First-principles data

Calculations on the rhombohedral barium strontium telluride BaSrTe2 (11-20) surface (R3m, rhombohedral) (7.0 Å film) with HISS yield a theoretical band gap of 2.57 eV. Calculations on cubic MnCu7 intermetallic (Fm-3m, cubic) with r2SCAN meta-GGA yield a mean linear thermal expansion (100 K) of 10.2 ppm/K, a mean linear thermal expansion (200 K) of 14.4 ppm/K, a mean linear thermal expansion (300 K) of 15.5 ppm/K, a mean linear thermal expansion (400 K) of 15.9 ppm/K, a mean linear thermal expansion (500 K) of 16.1 ppm/K and a mean linear thermal expansion (700 K) of 16.3 ppm/K. Calculations on molybdenum replacing tungsten (MoW) (site 2 of 2) in monoclinic tantalum tungsten carbide Ta2W3C5 (Cm, monoclinic) (1 in 9) with DFT (PBEsol) yield a density of states within about 0.4 eV of the Fermi level of 0.494 states/eV per atom. With r2SCAN meta-GGA, we obtain for monoclinic copper scandium selenide CuScSe2 (C2/m, monoclinic) an elastic constant (C46) of -9.1 GPa. Calculations on BeCd3S4 (P-43m) with PET-OMat-S (machine-learned potential) yield a volume of 22.7 Å³/atom. Calculations on the (10-11) surface of Ni3In (P63/mmc) (ending in 2 Ni over NiIn) with r2SCAN meta-GGA yield a tensile surface stress averaged over directions of 1.3 N/m. Calculations on orthorhombic manganese vanadium oxide MnVO4 (Imma, orthorhombic) with r2SCAN+U yield a formation energy of -2.20 eV/atom. Calculations on trigonal barium iridium hydride Ba3Ir2H12 (P-3m1, trigonal) with r2SCAN meta-GGA yield an electron mass (in the ab plane) of 1.2 m_e and an electron mass (along c) of 1.2 m_e. Calculations on trigonal Mg2Hg2Se3Te (P3m1, trigonal) with r2SCAN meta-GGA yield a lattice constant a of 4.383 Å, a lattice constant c of 14.24 Å, a density of 5.707 g/cm³, a mean distance to the nearest neighbour of 2.636 Å, a shortest distance from Se to its first shell of neighbours of 2.572 Å and a longest distance from Se to its first shell of neighbours of 2.687 Å. With r2SCAN meta-GGA, we obtain for orthorhombic Ta4NbRh intermetallic (Cmmm, orthorhombic) a reflectance (450 nm) of 62 %, a reflectance (550 nm) of 64 %, a reflectance (633 nm) of 64 % and a reflectance (650 nm) of 64 %. With r2SCAN meta-GGA, we obtain for orthorhombic CuBSe2 (Pna21, orthorhombic) a vibrational free energy (50 K) of 48 meV/atom, a vibrational free energy (100 K) of 45 meV/atom, a vibrational free energy (200 K) of 31 meV/atom, a vibrational free energy (298 K) of 7 meV/atom, a vibrational free energy (600 K) of -105 meV/atom and a vibrational free energy (1000 K) of -310 meV/atom. Calculations on monoclinic BaHfAs2O8 (C2/m, monoclinic) with DFT (PBEsol) yield a shear modulus (Hill average) of 32.18 GPa, a Young's modulus (Hill average) of 79.81 GPa, a Poisson's ratio (Hill average) of 0.240, a longitudinal speed of sound in a polycrystal of 4.252 km/s and a transverse speed of sound in a polycrystal of 2.487 km/s. Calculations on Sc5Ge2As (I4/mcm) with r2SCAN meta-GGA yield a resistivity times mean free path along worst axis of 29.1 ×10⁻¹⁶ Ω m² and a spin polarisation of current of 20 %. Calculations on trigonal FrIn(SeO4)2 (P-3, trigonal) with r2SCAN shifted to the HSE06 gap yield a refractive index at 589 nm (across c) of 1.69 and a refractive index at 589 nm (along c) of 1.70. Calculations on the (110) facet of tetragonal MgRh3In2 intermetallic (P4/mmm, tetragonal) (4.5 Å film) with TM yield a work function of 4.39 eV. With r2SCAN meta-GGA, we obtain for Ti2Ni5Pt (Pbam) a volume of 12.1 Å³/atom.